Calculated properties

| Crystal | Space group | Theory | Result |
|---|---|---|---|
| CsCe₂Se₆ | Immm | r2SCAN+rVV10 | Ce 5d partial density of states at the Fermi level per eV per Ce atom 0.037; Ce 4f partial density of states at the Fermi level per eV per Ce atom 2.48; Se 4p partial density of states at the Fermi level per eV per Se atom 0.017 |
| ScHfCoRh | F-43m | r²SCAN | Sc 3d partial density of states at the Fermi level per eV per Sc atom 0.27; Hf 5d partial density of states at the Fermi level per eV per Hf atom 0.45; Co 3d partial density of states at the Fermi level per eV per Co atom 0.14; Rh 4d partial density of states at the Fermi level per eV per Rh atom 0.16 |
| BaZnP₂ | I4/mmm | r²SCAN | Ba 5d partial density of states at the Fermi level per eV per Ba atom 0.17; Zn 3d partial density of states at the Fermi level per eV per Zn atom 0.001; P 3p partial density of states at the Fermi level per eV per P atom 0.20 |
| Ti₂NH | P3m1 | r²SCAN | Ti 3d partial density of states at the Fermi level per eV per Ti atom 0.48; N 2p partial density of states at the Fermi level per eV per N atom 0.029; H 1s partial density of states at the Fermi level per eV per H atom 0.002 |